Calculated properties

| Crystal | Space group | Case | Functional | Remark | Result |
|---|---|---|---|---|---|
| Ni<sub>5</sub>CuGa<sub>6</sub> | Cmmm, No. 65 | - | r²SCAN | - | free-carrier plasma energy without interband screening 6.61 eV; smallest principal value of unscreened ħω_p 6.20 eV; lowest plasmon energy ħω_pl 17.27 eV; solar absorptivity of the opaque material 38 %; T<sub>lum</sub> (film thickness 10 nm) 29 %; width of the energy range where the principal components of Re ε differ in sign 0.00 eV |
| C<sub>15</sub>H<sub>16</sub>N<sub>2</sub> | P-1, No. 2 | - | r2SCAN+rVV10 | - | hydrostatic pressure coefficient of the energy gap -80.8 meV/GPa; calculated ∂E<sub>g</sub>/∂(ln V) 0.90 eV; calculated volume deformation potential of the minimum direct band gap 0.79 eV; bulk modulus −V(∂P/∂V) 11.2 GPa |
| Sm<sub>2</sub>H<sub>4</sub>S | R-3m, No. 166 | - | r2SCAN shifted to the HSE06 gap | 4f levels left out | calculated excess of the optical onset over the energy gap 0.18 eV; direct absorption edge (α = 10 μm⁻¹) 3.01 eV; absorption coefficient at 589 nm from direct transitions 5.6 per μm; ideal PCE at 0.5 μm absorber thickness (direct transitions only) 18.6 % |
| Sc<sub>2</sub>Mn<sub>2</sub>Ga<sub>2</sub>C | C2/m, No. 12 | under biaxial strain of -1.6% in the (001) plane | SOGGA | - | average DOS within approximately ±0.2 eV of the Fermi level 0.612 states/eV per atom |